Computed values

compound, space group, functional, result
Cu3MgPd4, "P4/mmm, no. 123", r²SCAN, hull distance 2 meV/atom; cohesive energy 4.04 eV per atom; D(EF) 0.22 per eV per atom; bare Sommerfeld coefficient 4.08 mJ/(mol K²); ρ 9.71 g/cm^3
LaNbN2, R-3m, "r²SCAN, harmonic, at constant volume", harmonic phonon specific heat Cph at 298 K using the r2SCAN functional 82.4 J/(mol K)